According to r²SCAN, amorphous Ti49W51 (remark: a learned potential made the glass; some cells are partly ordered) has a Kubo-Greenwood resistivity at 300 K of 154 μΩ cm.
At the r²SCAN level, amorphous W64Si36 (remark: a learned potential made the glass) shows a Kubo-Greenwood resistivity at 300 K of 190 μΩ cm.